First-principles data

| crystal | symmetry | case | functional | remark | result |
|---|---|---|---|---|---|
| LaCu2 | P6/mmm | - | r2SCAN meta-GGA | - | √⟨u_c²⟩ of La at 298 K 0.103 Å; rms vibrational amplitude of lanthanum in a direction perpendicular to c at 298 K 0.112 Å; √⟨u_c²⟩ of Cu at 298 K 0.133 Å; rms vibrational amplitude of copper in a direction perpendicular to c at 298 K 0.108 Å |
| HgCd3Se2Te2 | Cmm2 | - | GGA-PBEsol | - | GH 13.94 GPa; Young's modulus E in the Hill approximation 37.94 GPa; Poisson's ratio (Voigt–Reuss–Hill average) 0.361; polycrystalline longitudinal sound velocity 3.182 km/s; aggregate shear-wave velocity VS 1.484 km/s; θD from the mean sound velocity 158.0 K |
| BaSrAuGa | Amm2 | - | r2SCAN meta-GGA | - | mean atomic volume 32.5 Å³/atom |
| CoPd5Te | P4/mmm | - | r2SCAN meta-GGA | - | Bader volume averaged over Co sites 11.4 Å^3; Bader volume averaged over Pd sites 16.8 Å^3; Bader volume averaged over Te sites 20.8 Å^3 |
| MgRhCuGa | Pmmm | - | r2SCAN meta-GGA | - | ε1 at 633 nm -3.4; optical dielectric constant (imaginary part, 633 nm) 7.0 |
| Tb2CdGe2 | P4/mbm | - | r2SCAN meta-GGA | - | wavelength of the dip in R(λ) 700 nm; R_min at the reflectivity dip 44 % |
| strontium iron arsenide | I4/mmm | - | r2SCAN meta-GGA | - | ε1 at 633 nm 5.9; optical dielectric constant (imaginary part, 633 nm) 17 |
| W2MoCo | R-3m | - | MACE-MPA-0 (machine-learned potential) | - | heat of formation 0.38 eV per atom |
| CdAu2Sn | Fm-3m | - | r2SCAN+rVV10 | - | heat of formation -0.04 eV per atom |
| Cu2(PO4)F | C2/c | neutral Cu vacancy (VCu), 8f (0.06, 0.24, 0.0), under copper-rich growth conditions | r2SCAN meta-GGA | - | unrelaxed formation energy E_f 4.81 eV; change in total magnetic moment 1 Bohr magnetons |
| MAX-phase Ti2GaC | - | dilute solid solution of aluminum | r2SCAN meta-GGA | it replaces Ga | enthalpy of solution at saturation 0.04 eV; solute misfit volume 0.0 Å³ per solute atom |
| LaSc2S4 | Cmcm | - | r2SCAN meta-GGA | - | unscreened intraband plasma energy 2.33 eV; minimum unscreened plasma energy over polarizations 1.53 eV; lowest bulk plasmon energy 1.34 eV; extent of the optically clear region above the plasmon energy 0.00 eV; αs (opaque sample) 73 %; light transmittance τv of a 10 nm layer 88 % |
| Zn(C2NF3)2(AsF6)2 | P21/c | - | r2SCAN+rVV10 | - | average on-site IFC (Zn) 155 N/m; average on-site IFC (C) 866 N/m; average on-site IFC (As) 837 N/m; average on-site IFC (N) 760 N/m; average on-site IFC (F) 225 N/m |
| lithium hydrogen selenite | P212121 | 300 K | r2SCAN meta-GGA | - | 3rd-order/2nd-order force ratio in percent for thermal displacements with classical statistics 19 |
| CsTlW2O8 | P-3m1 | - | r2SCAN meta-GGA | - | energy above the convex hull 66 meV/atom; cohesive energy 5.45 eV per atom; mass per unit volume 5.46 g/cm³; SOC-corrected formation energy -1.978 eV per atom |
| AgCrZrS4 | Cm | - | r2SCAN meta-GGA | - | TN 46 K; mean-field transition temperature TMF 101 K; Curie–Weiss temperature 56 K; spin-wave bandwidth 34 meV; highest magnon speed 3.9 km/s; minimum spin-wave velocity 1.0 km/s |
| NaBaLaBr6 | P3 | -0.5% (0001) biaxial strain | HSE06 hybrid DFT | - | mean atomic volume 30.8 Å³/atom |
| Pd3Zn4 | R-3m | - | r2SCAN meta-GGA | - | C11 188 GPa; C12 114 GPa; C13 94.4 GPa; C33 171 GPa; C44 8.9 GPa; C14 -3.4 GPa |
| 4H-carborundum | - | P substituting for C neighboring a N interstitial defect (P_C–N_i) | HSE06 hybrid DFT | - | net magnetic moment of the defect with charge +2 0 Bohr magnetons; net magnetic moment of the defect with charge 0 0 Bohr magnetons |
| C12H11FO4S | P-1 | - | r2SCAN+rVV10 shifted to the HSE06 gap | - | direct absorption onset at α = 1 μm⁻¹ 4.57 eV; calculated excess of the optical onset over the energy gap 0.07 eV; direct absorption onset at α = 10 μm⁻¹ 4.65 eV; α at 589 nm (direct transitions only) 0.00 per μm; photovoltaic efficiency limit of a 0.5 μm film from direct optical transitions 0.0 % |
| RbZnPuF6 | Imma | - | r2SCAN+U | - | nearest-neighbour Zn–F distance 2.01 Å; nearest-neighbour Pu–F distance 2.31 Å; nearest-neighbour Rb–F distance 2.98 Å |
| melt-quenched amorphous germanium-silicon-selenium (25 at.% Ge, 22 at.% Si and 53 at.% Se) | - | - | r2SCAN+rVV10 | a learned potential made the glass | clamped-ion relative permittivity 8.02; static relative permittivity 13.2 |
| Ca4Al2(CO3)(OH)12·5H2O | P1 | - | r2SCAN meta-GGA | signs depend on the cell's orientation | second-order NLO tensor element d33 0.04 pm/V; second-order NLO tensor element d32 0.03 pm/V; second-order NLO tensor element d22 0.01 pm/V; second-order NLO tensor element d12 0.01 pm/V |
| CdTcO4 | C2/c | - | r2SCAN meta-GGA | - | nearest-neighbour Tc–O distance 1.77 Å; nearest-neighbour Cd–O distance 2.29 Å |
| ScZnAl2 | P4/mmm | - | r2SCAN meta-GGA | - | total magnetic moment per atom 0.00 μB per atom |
| c-elemental silicon | - | substitutional Bi neighboring substitutional C (BiSi–CSi) | HSE06 hybrid DFT | - | (+/0) level relative to the valence band maximum 0.78 eV; (+/0) level's depth below the conduction band minimum 0.36 eV; (0/-) level relative to the valence band maximum 1.02 eV; (0/-) level's depth below the conduction band minimum 0.13 eV |
| RuAuAl2 | P4/mmm | - | r2SCAN meta-GGA | - | wavelength of the dip in R(λ) 450 nm; R_min at the reflectivity dip 35 % |
| Sc3PdPt2 | P4/mmm | - | r2SCAN meta-GGA | - | wavelength of the dip in R(λ) 440 nm; R_min at the reflectivity dip 15 % |
| Zr5W | C2/m | - | GGA-PBEsol | - | bulk modulus B0 105 GPa |
| CdZnNi2F8 | Cmmm | - | r2SCAN+U | - | energy above the convex hull 30 meV/atom; mass per unit volume 5.06 g/cm³ |
| BaW2TeO9 | P21 | - | r2SCAN meta-GGA | - | bulk modulus B0 64 GPa |
| Al2Sn2Se3S | Fmm2 | uniaxially strained by -3% along [010] | HSE06 hybrid DFT | - | mean atomic volume 25.6 Å³/atom |